Calculated properties

compound, symmetry, system, method, remark, result
hafnium nickel carbide (Hf2NiC), Cmcm, -, r2SCAN meta-GGA, -, absorption of a small sphere in water (400 to 700 nm) 14 μm²/μm³; absorption of a small sphere in water (700 to 1350 nm) 6.5 μm²/μm³
Na2ThPuN4, P2/m, -, r2SCAN meta-GGA, -, distance to the next valence band of its spin 0.31 eV
cobalt vanadium oxide (CoV3O8), P1, absolute temperature 300 K, r2SCAN+U, -, lattice thermal conductivity within one 100 nm grain (a) 3.5 W/(m K); lattice thermal conductivity within one 100 nm grain (b) 2.8 W/(m K); lattice thermal conductivity within one 100 nm grain (c) 2.4 W/(m K)
YPt9Al2, P4/mmm, -, r2SCAN meta-GGA, -, states at Fermi level with spin-orbit coupling 0.61 per eV per atom; cohesive energy with spin-orbit coupling 5.58 eV/atom
CdZnTeSe, R3m, -, r2SCAN+rVV10 and r2SCAN, -, electron Frohlich coupling 0.302; electron polaron binding 7.2 meV; electron polaron mass 0.095 m_e; hole Frohlich coupling 0.695; hole polaron binding 17 meV; hole polaron mass 0.61 m_e
yttrium plutonium telluride (YPu3Te4), Cmmm, -, r2SCAN+rVV10, -, plasma frequency 2.56 eV; rms Fermi velocity 3.04 ×10⁵ m/s; resistivity times mean free path 26.3 ×10⁻¹⁶ Ω m²; lowest plasma frequency 2.29 eV; highest plasma frequency 2.74 eV; resistivity times mean free path along best axis 23.0 ×10⁻¹⁶ Ω m²
In4Se3, Pnnm, "Se vacancy, site 4g at 0.34 0.42 0", r2SCAN+rVV10 with HSE06 band edges, further charges may be stable, transition level above valence band (+2/0) 0.00 eV; transition level below conduction band (+2/0) 0.60 eV
Pb3Si3N8, P-6, -, HSE06 hybrid DFT, -, computed smallest direct gap 1.321 eV